Within the study of a defect (r²SCAN+rVV10, along one configuration coordinate), an iron substitutional on platinum in CdI2-type platinic oxide is found to have a defect emission linewidth (FWHM) at room temperature of 0.18 eV.